Simulation summary

Mg3Au2Ga2 in Cmmm / r2SCAN / N(E_F) including spin-orbit coupling 0.30 per eV per atom
intermetallic Tl₈Pb in No. 139 / r2SCAN / N(E_F) including spin-orbit coupling 0.40 per eV per atom
Ag5TeSe2 in I4/mmm / r2SCAN+rVV10 / N(E_F) including spin-orbit coupling 0.52 per eV per atom
intermetallic MoIr₂Zn in No. 123 / r2SCAN / N(E_F) including spin-orbit coupling 0.50 per eV per atom
Y8PdGe3Te4 in R-3m / r2SCAN+rVV10 / N(E_F) including spin-orbit coupling 0.42 per eV per atom
silver gold telluride (Ag₄Au₄Te) in No. 139 / r2SCAN / N(E_F) including spin-orbit coupling 0.32 per eV per atom
yttrium aluminum antimonide (Y₁₀Al₃Sb₃) in No. 189 / r2SCAN / N(E_F) including spin-orbit coupling 0.55 per eV per atom
Pb₂AgTeO₆ in No. 146 / r2SCAN / N(E_F) including spin-orbit coupling 0.11 per eV per atom